First-principles data

crystal  symmetry  method  remark  result
TlCdLa  P63/mmc  DFT-r2SCAN  -  magnetic moment per formula unit 0.30 μB
Fe2CoSn3  Cmmm  DFT-r2SCAN  -  magnetic moment 6.65 μB per formula unit
NiPt12Re3  P4/mmm  DFT-HSE06  another spin order may be lower  magnetic moment 8.82 μB per formula unit
Li2ZnGa2O5  Cmc21  DFT-HSE06  -  net moment per formula unit 0.00 μB